Computed values

Within DFT (r2SCAN), NpIr2 in Fd-3m is found to have a L* (CIELAB colour) of 83, a CIE a* of 1, a CIELAB b* of 2 and a chroma C* of 2.